DFT results

| Compound | Space group | Theory | Result |
|---|---|---|---|
| BaAl2O4 | P6322 | PBEsol+D3(BJ) | cell volume (Z = 2) 203.9 Å³ |
| LiZrRhSi (lithium zirconium rhodium silicide) | #216 | HSEsol | conventional cell volume 226.5 Å³; number of atoms in the cell 16; volume per atom 14.16 Å³ |
| Mg3ZnCd6S2Te8 | P1 | PET-MAD-S 1.6 (machine-learned potential) | unit-cell volume 633.2 Å³; number of formula units Z 1 |
| GdAuTl | F-43m | r2SCAN | volume of the conventional unit cell 319.7 Å³; number of formula units Z 4; volume per atom 26.64 Å³ |
| S4 Te1 Zr1 | #10 | vdW-DF3-opt1 | cell volume V (6 atoms) 139.5 Å³ |
| intermetallic BaPb₃ | #166 | LDA | volume of the conventional unit cell (hexagonal axes, 36 atoms) 1127 Å³ |
| Ge1 K2 O9 Si3 | #176 | r2SCAN | cell volume V 378.3 Å³; number of formula units Z 2; volume per atom 12.61 Å³ |
| BaWSb₂ (barium tungsten antimonide) | #139 | MACE-MPA-0 (machine-learned potential) | conventional cell volume 459.5 Å³; number of formula units Z 4; volume per atom 28.72 Å³ |
| Cu2CdSnS3Se | Cc | PBEsol | conventional cell volume (Z = 4) 691.5 Å³ |
| C5 Si3 W2 | #160 | HSE06 | unit-cell volume (hexagonal axes) 336.1 Å³; number of formula units Z 3 |
| Hg2 O4 Te1 | #13 | MACE-MPA-0+D3(BJ) (machine-learned potential) | conventional cell volume 278.8 Å³; number of atoms in the cell 14; volume per atom 19.91 Å³ |
| AgAuS (silver gold sulfide) | #12 | r2SCAN+rVV10 | volume of the conventional unit cell 954.7 Å³; number of formula units Z 16 |